Calculated properties

magnesium lead iodide (MgPb3I8) (P2/m, monoclinic) by PBEsol+D3 => cell volume 461.4 Å³, number of formula units Z 1
Cs3Pd6In2Sn4 intermetallic (P-3m1, trigonal) by r²SCAN+rVV10 => unit cell volume 504.9 Å³, number of formula units Z 1
zirconium vanadium silicide (ZrVSi4) (P2/c, monoclinic) by SevenNet-0 (machine-learned potential) => unit cell volume 177.0 Å³, number of atoms in the cell 12, volume per atom 14.75 Å³
lithium beryllium telluride (Li2Be3Te4) (P-4m2, tetragonal) by r²SCAN+rVV10 => volume of the conventional unit cell (Z = 1) 198.9 Å³
lanthanum yttrium selenide (LaY3Se8) (Cm, monoclinic) by DFT-r2SCAN => cell volume (24 atoms) 662.2 Å³, volume per atom 27.59 Å³
CsLaPt4 intermetallic (R-3m, rhombohedral) by r²SCAN+rVV10 => unit cell volume (hexagonal axes, 36 atoms) 751.7 Å³, volume per atom 20.88 Å³
barium zinc tin silicide (Ba2Zn4Sn3Si) (P4mm, tetragonal) by DFT-r2SCAN => conventional cell volume 245.6 Å³, number of formula units Z 1
Tl3PS4 (P63) by DFT-r2SCAN => unit cell volume 482.1 Å³, number of atoms in the cell 16